compound; space group; system; functional; remark; result
TiNi6Cu; P4/mmm; -; r2SCAN; -; "shear modulus 93.4 GPa; elastic modulus 244 GPa; Poisson ratio (ν) 0.30; calculated density 8.70 g cm⁻³; incompressibility K 208 GPa; universal elastic anisotropy index 0.96"
tetragonal AlGaMn; P4_2/mmc; neutral vacancy on the Ga sublattice, 24-atom cell, from the pure elements; mBEEF; doubtful: it includes the strain energy of another functional's geometry; formation enthalpy 2.45 eV
tetragonal SnHfBa3O7; I4mm; -; mBJ; doubtful; directionally averaged hole effective mass (harmonic mean) 1.886 m0
monoclinic Ti5KS8; C2/m; -; r2SCAN; -; theoretical electronic band gap 0.00 eV
rhombohedral B7P2As3Sb2; R3m; -; PBEsol; doubtful; κL along the c axis at room temperature 51.04 W m⁻¹ K⁻¹
tetragonal Al4CN2O; I-42m; at 9 GPa; PBEsol; -; "lowest zone-centre optic mode frequency (negative when imaginary) 300.0 cm-1; Tr(κL)/3 at room temperature 128.0 W m⁻¹ K⁻¹; κL perpendicular to c at room temperature 129.5 W m⁻¹ K⁻¹; κL along the c axis at room temperature 124.9 W m⁻¹ K⁻¹; directionally averaged lattice thermal conductivity at room temperature without isotope scattering 128.2 W m⁻¹ K⁻¹"
rhombohedral Li2GeTeO6; R3; -; r2SCAN; -; "bulk modulus divided by modulus of rigidity 2.34; longitudinal speed of sound 5.40 km s⁻¹; speed of sound (transverse waves) 2.82 km s⁻¹; mean sound velocity vm 3.15 km s⁻¹; Debye temperature θD 430 K; κph,min 1.3 W m⁻¹ K⁻¹"
triclinic RbAuS2O8; P-1; at 300 K; r2SCAN; -; "median mean free path of heat-carrying phonons 3.1 nm; median speed of heat-carrying phonons 1.7 km s⁻¹; median lifetime of the phonons responsible for heat conduction 2.3 ps"